Computed values

PET-OMAD-S+D3(BJ) (machine-learned potential) predicts that Au4 Br3 Cl1 Se4 in #1 has an E_f of -0.13 eV/atom.
LAK gives Na2 S6 Sn2 Zn1 in #43 an E_f of -0.87 eV/atom.